DFT results

| Compound | Space group | Functional | F_vib(50 K) [meV per atom] | F_vib(100 K) [meV per atom] | F_vib(200 K) [meV per atom] | F_vib(298 K) [meV per atom] | F_vib(600 K) [meV per atom] | F_vib(1000 K) [meV per atom] |
|---|---|---|---|---|---|---|---|---|
| tetragonal CuLi₃O₃ | P4₂/mnm, tetragonal | r²SCAN | 77 | 76 | 70 | 58 | -14 | -163 |
| tetragonal Hf₂Gd₂O₅S₂ | I4/mmm, tetragonal | r²SCAN | 53 | 51 | 38 | 16 | -88 | -284 |
| orthorhombic CoHfP | Pnma, orthorhombic | r²SCAN | 43 | 41 | 28 | 6 | -104 | -308 |
| Mg5Pd10Si16 | F-43m | r²SCAN | 43 | 40 | 27 | 4 | -108 | -315 |
| orthorhombic Ti₂ScN₃ | Immm, orthorhombic | r²SCAN | 73 | 73 | 68 | 56 | -15 | -164 |
| tetragonal SnZn₂SiAs₄ | I4̄, tetragonal | r²SCAN | 34 | 30 | 11 | -18 | -149 | -383 |
| kyanite-type Al₂GeO₅ | P1̄, triclinic | r²SCAN | 89 | 89 | 84 | 75 | 14 | -119 |
| sphene (TiCaSiO₅) | C2/c, monoclinic | r²SCAN | 80 | 79 | 72 | 59 | -16 | -168 |
| tetragonal FeSb₂O₆ | P4₂/mnm, tetragonal | r²SCAN+U | 72 | 71 | 64 | 50 | -27 | -185 |
| AgBiZnO4 | Imma | r²SCAN | 50 | 46 | 32 | 8 | -102 | -306 |
| rhombohedral MgMnC₂O₆ | R3̄, rhombohedral | r²SCAN+U | 107 | 106 | 100 | 88 | 21 | -117 |
| HoBi2O4I | P4/mmm | r²SCAN | 45 | 41 | 24 | -2 | -122 | -338 |
| tetragonal MnCoTeO₆ | P4₂nm, tetragonal | r²SCAN+U | 74 | 74 | 68 | 55 | -19 | -171 |
| trigonal AlInMgF₆ | P312, trigonal | r²SCAN | 56 | 53 | 39 | 18 | -86 | -281 |
| trigonal Sc₂YN₃ | P3̄m1, trigonal | r²SCAN | 64 | 63 | 57 | 42 | -39 | -202 |
| tetragonal BaC₄O₄ | I4/mcm, tetragonal | r²SCAN | 115 | 113 | 104 | 89 | 13 | -134 |
| orthorhombic KAsO₃ | P2₁2₁2₁, orthorhombic | r²SCAN | 64 | 60 | 45 | 22 | -85 | -281 |
| orthorhombic Hf₂K₂O₅ | Pnna, orthorhombic | r²SCAN | 55 | 52 | 39 | 18 | -86 | -280 |
| Lu2MnSe4 | Fd-3m | r²SCAN+rVV10 | 24 | 18 | -5 | -41 | -193 | -454 |
| orthorhombic MnLi₂Br₄ | Cmmm, orthorhombic | r²SCAN+U | 24 | 18 | -6 | -42 | -196 | -459 |
| PdGa | P213 | r²SCAN | 26 | 22 | 0.0 | -32 | -176 | -426 |
| monoclinic W₂ScAgO₈ | C2/c, monoclinic | r²SCAN | 68 | 66 | 56 | 38 | -52 | -226 |
| hexagonal SmCsO₂ | P6₃/mmc, hexagonal | r²SCAN | 40 | 36 | 18 | -9 | -133 | -356 |
| monoclinic ZnSrAs₂O₇ | P2₁/c, monoclinic | r²SCAN | 71 | 69 | 58 | 40 | -50 | -224 |